DFT results

Within r2SCAN, Co$_{2}$ScP$_{2}$ (space group No. 164) is found to have a magnetic moment of 0.00 μB per atom.

Within HSE06, Cu2BeSnS4 (space group I-4) is found to have a magnetic moment of 0.00 μB per atom.